Computed values

compound; symmetry; functional; distance to the next valence band of its spin [eV]
TlBaSrYCu₂O₇; Pm; r²SCAN; 0.12
Sc6IrO12; R-3; r²SCAN; 0.06